rev-vdW-DF2 predicts that Mo2SSe3 in P3m1 has a cell volume of 120.5 Å³, a number of formula units Z of 1 and a volume per atom of 20.08 Å³.
r2SCAN+rVV10 gives orthorhombic indium monosulfide a cell volume (8 atoms) of 190.2 Å³ and a volume per atom of 23.77 Å³.
PET-MAD-S 1.6 (machine-learned potential) predicts that alpha-AlF3 in R-3c has a cell volume (hexagonal axes) of 257.2 Å³, a number of formula units Z of 6 and a volume per atom of 10.72 Å³.
hybrid DFT (HSE06) predicts that TiWPtAl3 in Amm2 has a cell volume (12 atoms) of 179.9 Å³.
DFT (r2SCAN) predicts that Ca3Hg in Pnma, orthorhombic has a cell volume (Z = 4) of 561.6 Å³.
r2SCAN+rVV10 gives CdSn2Se3 in I4/mmm, tetragonal a cell volume (Z = 2) of 308.1 Å³.
CHGNet 0.3.0 (machine-learned potential) gives CeRuPO in P4/nmm, tetragonal a cell volume (8 atoms) of 128.2 Å³ and a volume per atom of 16.03 Å³.
DFT-PBEsol predicts that Sr2AuO2I in R-3m, rhombohedral has a cell volume (hexagonal axes) of 433.9 Å³ and a number of atoms in the cell of 18.